First-principles data

V_{Zn} in ZnGaAsS (R3m) (in the growth that favours it most) was studied in r2SCAN with HSE06 band edges (remark: further charges may be stable), where its formation energy with Fermi level at valence band top (charge -1) equals 1.79 eV and its formation energy with Fermi level at valence band top (charge -2) equals 2.47 eV.